First-principles data

## Nd$_3$BeCrS$_7$ in P6$_3$, no. 173
r2SCAN meta-GGA results
constant-volume heat capacity (Cv, 50 K): 62 J/(mol K)
constant-volume heat capacity (Cv, 100 K): 149 J/(mol K)
constant-volume heat capacity (Cv, 200 K): 236 J/(mol K)
constant-volume heat capacity (Cv, 298 K): 266 J/(mol K)
constant-volume heat capacity (Cv, 600 K): 290 J/(mol K)
constant-volume heat capacity (Cv, 1000 K): 296 J/(mol K)

## WTi2Si6 in C222
PBEsol+DMFT results
electronic specific heat coefficient C$_{el}$/T: 6.183 mJ/(mol K²)

## ZrRhAs in F-43m
r2SCAN meta-GGA results
phonon entropy S$_{ph}$(50 K): 6.0 J/(mol K)
phonon entropy S$_{ph}$(100 K): 26.7 J/(mol K)
phonon entropy S$_{ph}$(200 K): 65.7 J/(mol K)
phonon entropy S$_{ph}$(298 K): 92.7 J/(mol K)
phonon entropy S$_{ph}$(600 K): 143.1 J/(mol K)
phonon entropy S$_{ph}$(1000 K): 180.9 J/(mol K)

## CoNiIn12 in I4/mmm
PBEsol+DMFT results
electronic specific heat coefficient C$_{el}$/T: 20.17 mJ/(mol K²)

## Mn$_2$Cu$_3$Ge in P6$_3$/mmc, no. 194
r2SCAN meta-GGA results
energy above hull (E$_{hull}$): 0.0 meV atom⁻¹
cohesive energy E$_c$: 3.79 eV atom⁻¹
density of states at the Fermi level: 0.34 per eV per atom
Sommerfeld parameter γ from the bare DOS at E$_F$: 4.86 mJ/(mol K²)
mass density: 7.71 g/cm³

## PdSbTe$_3$ in C2/m, no. 12
r2SCAN+rVV10 results
energy above hull (E$_{hull}$): 94 meV atom⁻¹
cohesive energy E$_c$: 3.12 eV atom⁻¹
density of states at the Fermi level: 0.42 per eV per atom
Sommerfeld parameter γ from the bare DOS at E$_F$: 4.95 mJ/(mol K²)
mass density: 7.25 g/cm³
formation enthalpy with spin-orbit coupling: -0.167 eV atom⁻¹

## La$_2$Pt$_4$Ga$_3$Si in P$\bar{4}$m2, no. 115
r2SCAN meta-GGA results
energy above hull (E$_{hull}$): 18 meV atom⁻¹
cohesive energy E$_c$: 5.47 eV atom⁻¹
density of states at the Fermi level: 0.53 per eV per atom
Sommerfeld parameter γ from the bare DOS at E$_F$: 12.4 mJ/(mol K²)
mass density: 11.19 g/cm³
formation enthalpy with spin-orbit coupling: -1.079 eV atom⁻¹

## RhPt in Pmmn
PBEsol+DMFT results
electronic specific heat coefficient C$_{el}$/T: 9.488 mJ/(mol K²)

## CrMoB2 in Amm2
PBEsol+DMFT results
electronic specific heat coefficient C$_{el}$/T: 7.124 mJ/(mol K²)

## Sc3NbPd12 in P4/mmm
r2SCAN meta-GGA results
energy above hull (E$_{hull}$): 0.0 meV atom⁻¹
cohesive energy E$_c$: 5.01 eV atom⁻¹
density of states at the Fermi level: 0.26 per eV per atom
Sommerfeld parameter γ from the bare DOS at E$_F$: 9.9 mJ/(mol K²)
mass density: 10.03 g/cm³

## AgAsO$_3$ in R$\bar{3}$, no. 148
r2SCAN, harmonic results
high-to-low edge ratio of the lowest-lying vibrational band gap at the r2SCAN level (1 if no gap opens): 1.03
r2SCAN ZPE: 69.1 meV atom⁻¹
vib. entropy (298 K, r2SCAN): 106.0 J/(mol K)

## TaCr2 in Fd-3m
r2SCAN meta-GGA results
lowest zone-center optical phonon frequency (negative if imaginary): 155.1 1/cm
coefficient of linear expansion at 300 K averaged over the three principal axes: 5.494 ppm/°C
average Grüneisen parameter at 300 K: 1.520
isobaric heat capacity at 300 K: 70.68 J/(mol K)
S(298.15 K): 86.04 J/(mol K)
measured: standard entropy 88.1 J/(mol K) (cubic, 298 K); TaCr2 (phase not stated): heat capacity 17.34 cal/(mol K) (298 K)

## BaRhAl$_4$Si$_2$ in P4/mmm, no. 123
r2SCAN meta-GGA results
energy above hull (E$_{hull}$): 2 meV atom⁻¹
cohesive energy E$_c$: 4.46 eV atom⁻¹
density of states at the Fermi level: 0.24 per eV per atom
Sommerfeld parameter γ from the bare DOS at E$_F$: 4.48 mJ/(mol K²)
mass density: 4.40 g/cm³

## NiAuSnSb in P3m1, no. 156
PBEsol+DMFT results
electronic specific heat coefficient C$_{el}$/T: 4.300 mJ/(mol K²)

## PtNi in R$\bar{3}$m, no. 166, biaxially strained by -0.5% in the (11$\bar{2}$0) plane
PBEsol+DMFT results
electronic specific heat coefficient C$_{el}$/T: 22.74 mJ/(mol K²)
measured: unstrained Pt0.5Ni0.5 (alloy, disordered fcc, Fm-3m): Sommerfeld coefficient 12.81 mJ/(mol K²) (polycrystal, disordered, low-temperature specific heat)

## TaNbSnTe6 in Cm
PBEsol+DMFT results
electronic specific heat coefficient C$_{el}$/T: 8.514 mJ/(mol K²)